{"formula": "trigonal Mg₄Nb₂O₉", "sg": "P-3c1, No. 165", "xc": "r²SCAN", "unit cell volume (30 atoms) [Å³]": 322.8}
{"formula": "LaZnSb2", "sg": "P4/nmm", "xc": "r2SCAN+rVV10", "volume of the unit cell [Å³]": 209.0, "number of atoms in the cell": 8}
{"formula": "Ta2PtCu3", "sg": "R-3m", "xc": "HSE", "cell volume (hexagonal axes) [Å³]": 256.9, "number of formula units Z": 3, "volume per atom [Å³]": 14.27}
{"formula": "cubic SrLa", "sg": "Pm-3m, No. 221", "xc": "PET-MAD-S 1.6 (machine-learned potential)", "unit-cell volume (Z = 1) [Å³]": 84.04}
{"formula": "monoclinic NaGeF₂Br", "sg": "P2₁/m, No. 11", "xc": "r²SCAN", "volume of the unit cell [Å³]": 189.7, "number of formula units Z": 2}
{"formula": "monoclinic Sc₂NiAs", "sg": "P2₁/m, No. 11", "xc": "r²SCAN", "unit cell volume (8 atoms) [Å³]": 141.7}
{"formula": "cubic LiV₃Rh₄Sb₃Te", "sg": "P-43m, No. 215", "xc": "r²SCAN", "volume of the conventional unit cell (12 atoms) [Å³]": 222.0, "volume per atom [Å³]": 18.50}
{"formula": "orthorhombic Pd₈SnBi₂", "sg": "Immm, No. 71", "xc": "r²SCAN", "unit-cell volume [Å³]": 390.3, "number of formula units Z": 2}